First-principles data

Q: What does r²SCAN+rVV10 with HSE06 band edges give for an Al(001)/MgO(001) stack?
A: The electron barrier is 3.59 eV.